Simulation summary

| Compound | Space group | Method | Result |
|---|---|---|---|
| Sr$_2$Zn$_{17}$ | No. 166 | DFT (r2SCAN) | nearest neighbours (Zn–Zn) 2.59 Å; nearest neighbours (Sr–Zn) 3.19 Å |
| Na$_2$SnSiO$_4$(CO$_3$) | No. 11 | DFT (r2SCAN) | nearest neighbours (C–O) 1.24 Å; nearest neighbours (Si–O) 1.62 Å; nearest neighbours (Sn–O) 2.02 Å; nearest neighbours (Na–O) 2.25 Å |